Simulation summary

FeNiSe in P-3m1 by r2SCAN+D3(BJ) → density of electronic states g(E) within roughly 0.2 eV on either side of the Fermi level 0.561 states/eV per atom, spin polarization near EF 4.03 %, largest local magnetic moment (spin contribution) 2.944 μ_B
Cu3In2Sn3 in R-3m by r2SCAN → density of electronic states g(E) within roughly 0.2 eV on either side of the Fermi level 0.322 states/eV per atom
Na2Cd2GeSn in P-6m2 by HSE06 → density of electronic states g(E) within roughly 0.2 eV on either side of the Fermi level 0.222 states/eV per atom
NiAs-type PtSn in P63/mmc, +2.25% biaxial strain in the (11-20) plane by PBEsol → density of electronic states g(E) within roughly 0.2 eV on either side of the Fermi level 0.394 states/eV per atom, ⟨vF⟩ 9.047 10⁵ m/s, total energy per atom referenced to zero strain 11.43 meV/atom, average in-plane stress (tensile positive) 4.083 GPa